Task: estimate the r2SCAN meta-GGA result for Rh₂(SO₄)₃ (rhodium sulfate) in R-3, #148.
Answer: E_above_hull 0.0 meV per atom, cohesive energy per atom 4.36 eV per atom and D_calc 3.88 g/cc
Experiment gives it a density of 3.94 g/cm³.

Q: What does r2SCAN+rVV10 give for In₄Te₃Se in Pmn2₁, #31?
A: The E_above_hull is 150 meV per atom, the cohesive energy per atom is 2.94 eV per atom, the D_calc is 5.23 g/cc and the spin-orbit-corrected formation energy per atom is -0.336 eV per atom.

Q: What does r2SCAN+U give for YFe₂O₄ in P-1, #2?
A: The E_above_hull is 39 meV per atom and the D_calc is 4.97 g/cc.

Q: What does r2SCAN meta-GGA give for KAcO2 in R-3m?
A: The E_above_hull is 0.0 meV per atom, the cohesive energy per atom is 5.29 eV per atom, the D_calc is 6.14 g/cc and the spin-orbit-corrected formation energy per atom is -2.774 eV per atom.